First-principles data

PbK2P4O12 (I-4), conduction electrons
functional: HSE06+SOC
thermoelectric power at 900 K and a carrier density of 1e+18 cm⁻³: -719 μV/K
thermoelectric power at 900 K and a carrier density of 1e+19 cm⁻³: -521 μV/K
thermoelectric power at 900 K and a carrier density of 1e+20 cm⁻³: -323 μV/K
thermoelectric power at 900 K and a carrier density of 1e+21 cm⁻³: -127 μV/K

Mg3As2O8 (P2_1/c), conduction electrons
functional: HSE06+SOC
thermoelectric power at 900 K and a carrier density of 1e+18 cm⁻³: -535 μV/K
thermoelectric power at 900 K and a carrier density of 1e+19 cm⁻³: -338 μV/K
thermoelectric power at 900 K and a carrier density of 1e+20 cm⁻³: -156 μV/K